Task: estimate the PBEsol+DMFT at 600 K with a fixed double counting, paramagnetic result for Fe9Ge (C2/m) (double counting: fixed, bands: pbesol, kelvin: 600).
Answer: paramagnetic DMFT band gap 0.0 eV, largest PM-state long-lived site magnetic moment along one axis calculated with DMFT 2.23 μB and largest equal-time local moment along one axis in DMFT 2.56 μB

Q: What does PBEsol+DMFT at 600 K with a fixed double counting, paramagnetic give for V2Pd2Pt (Immm)?
A: The paramagnetic DMFT band gap is 0.0 eV, the DMFT mass enhancement is 1.54, the γ_DMFT per f.u. is 20.3 mJ/(mol K²), the largest equal-time local moment along one axis in DMFT is 2.07 μB and the largest PM-state long-lived site magnetic moment along one axis calculated with DMFT is 0.68 μB.

Q: What does r²SCAN+DMFT at 600 K with a fixed double counting, paramagnetic give for Ti5Te6 (P-3m1)?
A: The paramagnetic DMFT band gap is 0.0 eV, the largest equal-time local moment along one axis in DMFT is 1.72 μB and the largest PM-state long-lived site magnetic moment along one axis calculated with DMFT is 0.63 μB.

Task: estimate the r²SCAN+DMFT at 600 K with a fixed double counting, paramagnetic result for La4NiTi2N7 (I4mm).
Answer: paramagnetic DMFT band gap 0.0 eV, largest equal-time local moment along one axis in DMFT 1.35 μB and largest PM-state long-lived site magnetic moment along one axis calculated with DMFT 0.73 μB